YGaGe2 in P4/mmm by TM (remark: doubtful: it includes the strain energy of another functional's geometry) => formation energy -0.56 eV atom⁻¹
Rb6ZrF12 in R-3 by DFT-r2SCAN => formation energy -2.92 eV atom⁻¹
LiVS3 in Cm by r²SCAN+D3(BJ)-ATM => formation energy -0.99 eV atom⁻¹
LiMg4Ru2H13 in P63/mmc by DFT-r2SCAN => formation energy -0.41 eV atom⁻¹
MgHfPt4Zn2 in P4/mmm by MACE-MPA-0 (machine-learned potential) => formation energy -0.82 eV atom⁻¹
Rh3Zn4 in R-3 by DFT-r2SCAN => formation energy -0.45 eV atom⁻¹
ZnSn3O4 in Pmm2 by DFT (LDA) (remark: doubtful: it includes the strain energy of another functional's geometry) => formation energy -1.48 eV atom⁻¹
IrNiCu3Al5 in Cm by DFT-PBEsol => formation energy -0.44 eV atom⁻¹
Hf3Zr3Ru4Ir2 in P4/mmm by r²SCAN-L (remark: doubtful: it includes the strain energy of another functional's geometry) => formation energy -0.80 eV atom⁻¹
Ti3Pd4 in I4/mmm by vdW-DF-cx => formation energy -0.57 eV atom⁻¹
Ti4MoPd3 in P4/mmm by DFT-r2SCAN => formation energy -0.44 eV atom⁻¹
LaSiAs3 in Pbca by DFT-r2SCAN => formation energy -0.76 eV atom⁻¹